Calculated properties

monoclinic C₃Cr₄Ge₃V₂ [C2/c] was studied in r²SCAN, where its net magnetic moment μ equals 0.00 μB/atom.

Within HSE, interstitial H in Mg4ZnSe5 [R3m] is found to have a (+1/−1) defect level above the top of the valence band of 1.69 eV and a (+1/−1) defect level below the bottom of the conduction band of 1.36 eV.

hexagonal In₃PtY₁₀ [P6₃/mmc] was studied in r²SCAN, where its indium electric field gradient (Vzz) equals -7.76 ×10²¹ V/m², its quadrupole asymmetry parameter for indium equals 0.88, its abs(CQ) for In equals 145 MHz and its highest nuclear quadrupole resonance frequency of indium equals 22.6 MHz.

Within HSE06 + SOC, holes in the valence band of α-NaFeO2-type HfN₂Sr is found to have a S at carrier concentration 1e+18 cm⁻³ and T = 900 K of 616 uV/K, a S at carrier concentration 1e+19 cm⁻³ and T = 900 K of 433 uV/K, a S at carrier concentration 1e+20 cm⁻³ and T = 900 K of 253 uV/K and a S at carrier concentration 1e+21 cm⁻³ and T = 900 K of 135 uV/K.

rhombohedral Al₄Ir₂Mn [R3̄m] was studied in r²SCAN, where its modulus of rigidity equals 86.0 GPa, its modulus of elasticity equals 220 GPa, its ν equals 0.28, its ρ_calc equals 8.71 g/cc, its K equals 168 GPa and its universal anisotropy index A^U equals 0.29.

tetragonal Au₂InMg₂ [P4/mbm] was studied in r²SCAN, where its spectral position of the reflectivity minimum equals 560 nm and its dip reflectance equals 81 %.

CsKNbF6 [P-31c] was studied in HSE, where its theoretical bandgap energy equals 2.44 eV.

Within r²SCAN, LiCo5S8 [F-43m] is found to have a density of states at the Fermi level of 0.37 per eV per atom.

triclinic Mo₂OsTe₄ [P1̄] (temperature: 600, bands: hse06, carriers: holes, doping: 19) was studied in AMSET without the carriers' screening of phonons (r²SCAN's bands fitted to HSE06's, with spin-orbit coupling), where its intrinsic hole–polar-phonon scattering rate at 600 K equals 7.1 per ps and its thermoelectric power from AMSET for 10¹⁹ holes/cm³ at 600 K equals 350 uV/K.

Within r²SCAN, cubic AsMgPd₂ [Fm3̄m] (lattice parameters set to MgPd₂Sb values) is found to have a density of electronic states g(E) within roughly 0.2 eV on either side of the Fermi level of 0.408 states/eV per atom and an average Fermi velocity of 5.540 10⁵ m/s.

Within HSE06 + SOC, monoclinic Br₄NbOTl [C2] is found to have a Seebeck coefficient S of the undoped material in its most conductive direction at 900 K of 177 uV/K, a Seebeck coefficient α without doping (second most conductive axis, T = 900 K) of -163 uV/K and a thermopower S at 900 K (undoped, direction of third-highest electrical conductivity) of 1017 uV/K.

monoclinic FeHfZr [C2/m] was studied in r²SCAN + SOC, where its magnetocrystalline anisotropy coefficient equals 1.74 MJ/m³ and its magnetocrystalline energy equals 0.61 meV per magnetic atom.

Within r²SCAN+rVV10 shifted to the HSE06 gap, orthorhombic Ca₅Po₄Se [Immm] is found to have a real part of the refractive index for E ∥ a at 589 nm of 2.77, a refractive index for 589 nm light polarised parallel to the b-axis of 2.76 and a real part of the refractive index for E ∥ c at 589 nm of 2.77.

Within r²SCAN+rVV10 with HSE06 band edges, Cd vacancy in Mg2Cd3TeS4 [I-4m2] (site 4e at 0 0 0.19) (remark: further charges may be stable) is found to have a (−1/−2) defect level above the top of the valence band of 1.27 eV and a (−1/−2) defect level below the bottom of the conduction band of 0.50 eV.

Within r²SCAN+rVV10, K6CdTe4 [P63mc] (remark: without LO-TO splitting) is found to have a highest phonon wavenumber at q = 0 (without LO–TO splitting) of 153 cm-1.

monoclinic Al₁₃Ru₄ [C2/m] was studied in r²SCAN, where its Ru-4d N(EF) per eV per Ru atom equals 0.36 and its Al-3p N(EF) per eV per Al atom equals 0.13.